At the r2SCAN+rVV10 level, Tl₂IBr (Fm-3m) shows a magnetic moment of 0.00 μB/formula unit.
At the r²SCAN level, Li₂Cr₃O₆ (C2/m) shows a total spin moment per formula unit of 0.00 μB.
According to AM05, USbAs (P4/nmm) (remark: other calculations of this phase find no net moment) has a net magnetisation of 1.37 μB per formula unit.
At the GGA-PBE level, TiVNb₂O₈ (C222) (remark: another spin order may be lower) shows a total spin moment of 2.51 μB/formula unit.